According to r2SCAN, tetragonal LuMn$_4$Al$_8$ (space group I4/mmm) has an Al 3p orbital occupancy per atom of 2.3 and a centroid of the occupied Al 3p PDOS (E$_F$ = 0) of -3.70 eV.
At the r2SCAN level, tetragonal CoTaWO$_6$ (space group P4$_2$nm) shows a mean atomic spin moment of cobalt including its induced spin density of 2.87 μB and a mean atomic spin moment of tungsten including its induced spin density of 0.87 μB.
At the r2SCAN level, cubic Nd$_6$Mg$_{23}$C (space group Fm$\bar{3}$m) shows an interband ε$_2$ at 0.5 eV of 69, an interband ε$_2$ at 0.75 eV of 88, an interband ε$_2$ at 1 eV of 58, an interband ε$_2$ at 1.25 eV of 43, an interband ε$_2$ at 1.5 eV of 32 and an interband ε$_2$ at 2 eV of 23.
According to r2SCAN, La3Ru2In2 (space group Pnma) has a DOS at E$_F$ of 0.52 per eV per atom.